DFT results

We ran r2SCAN + spin-orbit coupling on p-type conduction in double perovskite Sr2ZnMoO6 (No. 87) and found that its Seebeck coefficient at 900 K (doping 1e+18 per cm³) is 835 μV/K, its Seebeck coefficient at 900 K (doping 1e+19 per cm³) is 636 μV/K, its Seebeck coefficient at 900 K (doping 1e+20 per cm³) is 438 μV/K and its Seebeck coefficient at 900 K (doping 1e+21 per cm³) is 240 μV/K. When conduction-band electrons in CaMg2P2 (calcium magnesium phosphide) (No. 164) is calculated with r2SCAN + spin-orbit coupling, the Seebeck coefficient at 900 K (doping 1e+18 per cm³) is -686 μV/K, the Seebeck coefficient at 900 K (doping 1e+19 per cm³) is -488 μV/K, the Seebeck coefficient at 900 K (doping 1e+20 per cm³) is -292 μV/K and the Seebeck coefficient at 900 K (doping 1e+21 per cm³) is -114 μV/K. We ran HSE06 + spin-orbit coupling on conduction-band electrons in Ag2GeTeS2 (No. 44) and found that its Seebeck coefficient at 900 K (doping 1e+18 per cm³) is -566 μV/K, its Seebeck coefficient at 900 K (doping 1e+19 per cm³) is -383 μV/K, its Seebeck coefficient at 900 K (doping 1e+20 per cm³) is -219 μV/K and its Seebeck coefficient at 900 K (doping 1e+21 per cm³) is -70 μV/K. When p-type conduction in MgHg2Te3 (magnesium mercury telluride) (No. 9) is calculated with HSE06 + spin-orbit coupling, the Seebeck coefficient at 900 K (doping 1e+18 per cm³) is 504 μV/K, the Seebeck coefficient at 900 K (doping 1e+19 per cm³) is 420 μV/K, the Seebeck coefficient at 900 K (doping 1e+20 per cm³) is 231 μV/K and the Seebeck coefficient at 900 K (doping 1e+21 per cm³) is 84 μV/K. We ran HSE06 + spin-orbit coupling on p-type conduction in SrAl2SiO3N2 (No. 19) (remark: The holes are so heavy that they may hop rather than move in bands, which the calculation assumes) and found that its Seebeck coefficient at 900 K (doping 1e+18 per cm³) is 802 μV/K, its Seebeck coefficient at 900 K (doping 1e+19 per cm³) is 604 μV/K, its Seebeck coefficient at 900 K (doping 1e+20 per cm³) is 405 μV/K and its Seebeck coefficient at 900 K (doping 1e+21 per cm³) is 207 μV/K. When p-type conduction in Sr2InTaO6 (strontium indium tantalum oxide) (No. 12) is calculated with HSE06 + spin-orbit coupling, the Seebeck coefficient at 900 K (doping 1e+18 per cm³) is 875 μV/K, the Seebeck coefficient at 900 K (doping 1e+19 per cm³) is 677 μV/K, the Seebeck coefficient at 900 K (doping 1e+20 per cm³) is 479 μV/K and the Seebeck coefficient at 900 K (doping 1e+21 per cm³) is 282 μV/K. When p-type conduction in calciotantite (CaTa4O11) is calculated with HSE06 + spin-orbit coupling, the Seebeck coefficient at 900 K (doping 1e+18 per cm³) is 775 μV/K, the Seebeck coefficient at 900 K (doping 1e+19 per cm³) is 577 μV/K, the Seebeck coefficient at 900 K (doping 1e+20 per cm³) is 381 μV/K and the Seebeck coefficient at 900 K (doping 1e+21 per cm³) is 200 μV/K. When electrons in CaTi(BO3)2 (R-3) is calculated with r2SCAN + spin-orbit coupling (remark: The electrons are so heavy that they may hop rather than move in bands, which the calculation assumes), the Seebeck coefficient at 900 K (doping 1e+18 per cm³) is -915 μV/K, the Seebeck coefficient at 900 K (doping 1e+19 per cm³) is -716 μV/K, the Seebeck coefficient at 900 K (doping 1e+20 per cm³) is -518 μV/K and the Seebeck coefficient at 900 K (doping 1e+21 per cm³) is -319 μV/K. When p-type conduction in Mg2C3 (magnesium carbide) (No. 12) is calculated with r2SCAN + spin-orbit coupling, the Seebeck coefficient at 900 K (doping 1e+18 per cm³) is 778 μV/K, the Seebeck coefficient at 900 K (doping 1e+19 per cm³) is 580 μV/K, the Seebeck coefficient at 900 K (doping 1e+20 per cm³) is 385 μV/K and the Seebeck coefficient at 900 K (doping 1e+21 per cm³) is 211 μV/K. We ran r2SCAN + spin-orbit coupling on holes in LaSbF8 (P21/m) (remark: The holes are so heavy that they may hop rather than move in bands, which the calculation assumes) and found that its Seebeck coefficient at 900 K (doping 1e+18 per cm³) is 862 μV/K, its Seebeck coefficient at 900 K (doping 1e+19 per cm³) is 663 μV/K, its Seebeck coefficient at 900 K (doping 1e+20 per cm³) is 465 μV/K and its Seebeck coefficient at 900 K (doping 1e+21 per cm³) is 266 μV/K. We ran HSE06 + spin-orbit coupling on conduction-band electrons in YbZn2As2 (ytterbium zinc arsenide) (No. 164) and found that its Seebeck coefficient at 900 K (doping 1e+18 per cm³) is -353 μV/K, its Seebeck coefficient at 900 K (doping 1e+19 per cm³) is -389 μV/K, its Seebeck coefficient at 900 K (doping 1e+20 per cm³) is -240 μV/K and its Seebeck coefficient at 900 K (doping 1e+21 per cm³) is -90 μV/K. We ran r2SCAN + spin-orbit coupling on conduction-band electrons in AgCuZnSnTe4 (No. 82) (remark: The undoped crystal's own electrons and holes change the coefficient by 10 μV/K or more up to 10¹⁹ per cm³ at 300 K, up to 10²⁰ at 600 K and up to 10²⁰ at 900 K, and the second set's often at heavier doping and lower temperature too. Those values hang on the overlap, and on giving electrons and holes the same relaxation time. r2SCAN can close a real gap. HSE06 gives these bands a gap of 0.24 eV) and found that its Seebeck coefficient at 900 K (doping 1e+18 per cm³) is -22 μV/K, its Seebeck coefficient at 900 K (doping 1e+19 per cm³) is -27 μV/K, its Seebeck coefficient at 900 K (doping 1e+20 per cm³) is -71 μV/K and its Seebeck coefficient at 900 K (doping 1e+21 per cm³) is -69 μV/K.